At the PET-OMat-S (machine-learned potential) level, V$_\text{N}^{0}$ (site 4 of 4) in MoTiN$_2$ (space group P3m1, no. 156) (relative to the pure elements, supercell of 32 atoms) shows a formation energy E$_f$ of 3.06 eV.